rVV10 run on Ga2S4Se (C2/m, no. 12) finished: volume of the unit cell (14 atoms) = 319.6 Å³
r2SCAN meta-GGA run on Nb2Cu (Fmmm) finished: unit-cell volume (Z = 4) = 190.6 Å³
r2SCAN meta-GGA run on B2C14CsLi (Pmma, no. 51) finished: unit cell volume (36 atoms) = 434.9 Å³
r2SCAN meta-GGA run on In3LaNiSn (Cmcm, no. 63) finished: unit cell volume (24 atoms) = 557.0 Å³
DFT (PBEsol) run on Be2S4Se3Zn5 (R3m, no. 160) finished: unit-cell volume (hexagonal axes) = 799.9 Å³, number of atoms in the cell = 42
r2SCAN meta-GGA run on CdCu7S5Se3 (P3m1, no. 156) finished: volume of the unit cell (Z = 1) = 306.9 Å³
r2SCAN+U run on Cr3Li4O12V3 (P-1, no. 2) finished: unit cell volume = 211.2 Å³, number of formula units Z = 1
PBE+U run on Ag3CoCr3O8 (C2/m, no. 12) finished: unit cell volume = 386.1 Å³, number of atoms in the cell = 30
BEEF-vdW run on CNbZr2 (P-6m2, no. 187) finished: volume of the unit cell (8 atoms) = 140.1 Å³
r2SCAN meta-GGA run on Hg4S3Se5Zn4 (P1, no. 1) finished: conventional cell volume = 393.3 Å³, number of formula units Z = 1
r2SCAN meta-GGA run on NiPt2Sc4 (R-3m, no. 166) finished: volume of the conventional unit cell (hexagonal axes) = 397.9 Å³, number of formula units Z = 3
MS-B86bl run on InMnPd6 (P4/mmm, no. 123) finished: unit-cell volume = 122.0 Å³, number of formula units Z = 1
HSE06 hybrid DFT run on InNb2Rh2Sb (I-42d, no. 122) finished: unit cell volume = 461.4 Å³, number of atoms in the cell = 24
DFT (PBEsol) run on SrNiPt3S5O3 (Cm) finished: unit cell volume = 506.0 Å³, number of formula units Z = 2, volume per atom = 19.46 Å³
PET-MAD-S 1.6 (machine-learned potential) run on AgAuBa2In (Imm2, no. 44) finished: volume of the unit cell = 311.4 Å³, number of atoms in the cell = 10
DFT (PBEsol) run on Ba2BiAs5 (Cm) finished: unit-cell volume (16 atoms) = 448.6 Å³
r2SCAN meta-GGA run on CF4KLuMgN2 (Pnma, no. 62) finished: conventional cell volume (Z = 4) = 584.8 Å³
DFT (PBEsol) run on AlCaGaSr (F-43m, no. 216) finished: cell volume V = 423.3 Å³, number of formula units Z = 4
PET-OMAD-S (machine-learned potential) run on As4BeMgSi2 (I-4, no. 82) finished: unit cell volume (16 atoms) = 336.9 Å³
DFT (PBEsol) run on CNV6 (P-1, no. 2) finished: cell volume = 90.16 Å³, number of formula units Z = 1, volume per atom = 11.27 Å³
r2SCAN meta-GGA run on C15 Bi2K finished: conventional cell volume = 868.9 Å³, number of atoms in the cell = 24, volume per atom = 36.20 Å³
WC run on Ba3O4Sn (Amm2, no. 38) finished: cell volume V (16 atoms) = 318.8 Å³
r2SCAN+rVV10 run on InNSr2 (Cmcm, no. 63) finished: unit cell volume = 410.1 Å³, number of formula units Z = 4
r2SCAN+D3(BJ) run on Ag2CsKTe2 (P-3m1, no. 164) finished: volume of the unit cell (6 atoms) = 201.6 Å³
DFT-LDA run on Ge2MoSi2Ti (Amm2, no. 38) finished: unit cell volume (12 atoms) = 168.9 Å³
DFT (PBEsol) run on CSnTi3 (Pm-3m, no. 221) finished: unit cell volume (5 atoms) = 73.96 Å³
r2SCAN meta-GGA run on HgPt2S3 (P-3m1, no. 164) finished: unit-cell volume (Z = 2) = 232.8 Å³
DFT (PBE) run on AlAsInP (R3m, no. 160) finished: cell volume (hexagonal axes, 12 atoms) = 298.1 Å³
DFT (PBEsol) run on Cs2H2Pt (I4/mmm, no. 139) finished: unit cell volume = 248.6 Å³, number of formula units Z = 2
DFT (PBEsol) run on Al2F10GePb (C2, no. 5) finished: unit-cell volume = 381.6 Å³, number of formula units Z = 2
DFT (PBEsol) run on Ge5Pd2SiSr2 (Amm2, no. 38) finished: unit-cell volume = 397.3 Å³, number of formula units Z = 2
PET-OMat-S (machine-learned potential) run on FeS (P6_3mc, no. 186) finished: volume of the conventional unit cell (4 atoms) = 65.79 Å³